DFT results

crystal; space group; functional; remark; total magnetic moment [μB per formula unit]
L10 FePt; -; HSE06 hybrid DFT; -; 3.72
Br2Cl4Cs2CuGe; No. 139; r2SCAN+rVV10; -; 0.00
MgSe3Zn2; No. 36; HSE06 hybrid DFT; -; 0.00
KPt2S3; No. 166; r2SCAN meta-GGA; -; 0.00
MgNa3P; No. 129; r2SCAN meta-GGA; -; 0.00
gamma-Ag2O4W; -; r2SCANh; -; 0.00
Al4BeSb4Te4Zn3; No. 160; r2SCAN+rVV10; -; 0.00
Bi2Mg2Te5; No. 164; rev-vdW-DF2; -; 0.00
GdO9Ta3; No. 11; r2SCAN+rVV10; -; 0.00
CoGaNiZr; No. 44; AM05; -; 0.00
Fe2LaO6Ti; No. 156; GGA-PBE; another spin order may be lower; 9.0
Hf2O5Zn; No. 63; r2SCAN meta-GGA; -; 0.00
NpOF4; I4/m; r2SCAN+rVV10; -; 0.00
MnMo2Re; No. 216; GGA-PBEsol; not the ground state; 2.00
spinel Lu2MnSe4; -; GGA-PBE; -; 0.00
RbHgScF6; Pmmm; r2SCAN+rVV10; -; 0.00